Simulation summary

Within r2SCAN, Cs4PbCTe (R3m) is found to have a unit-cell volume (hexagonal axes) of 1174 Å³, a number of atoms in the cell of 21 and a volume per atom of 55.92 Å³.

Within r2SCAN+SOC, RhCu$_{7}$ (P4/mmm, no. 123) is found to have a unit-cell volume of 94.31 Å³ and a number of atoms in the cell of 8.

Within PET-OMat-S (machine-learned potential), Sc$_{8}$Si$_{5}$C (I$\bar{4}$, no. 82) is found to have a unit-cell volume (28 atoms) of 522.3 Å³ and a volume per atom of 18.65 Å³.

FeSi$_{16}$C$_{15}$ (P3m1, no. 156) was studied in r2SCAN, where its unit-cell volume equals 343.0 Å³ and its number of formula units Z equals 1.

Within r2SCAN, LiVOsSn (F$\bar{4}$3m, no. 216) is found to have a unit-cell volume (16 atoms) of 236.9 Å³.

Y$_{3}$Cu$_{2}$Au$_{4}$ (C2/m, no. 12) was studied in r2SCAN, where its unit-cell volume equals 369.7 Å³ and its number of atoms in the cell equals 18.

Within MACE-MPA-0 (machine-learned potential), LuGaAl$_{2}$O$_{6}$ (Cm, no. 8) is found to have a unit-cell volume of 228.3 Å³ and a number of formula units Z of 2.

Within PET-OMat-S+D3(BJ) (machine-learned potential), InCl2Br (Cm) is found to have a unit-cell volume (Z = 4) of 458.3 Å³.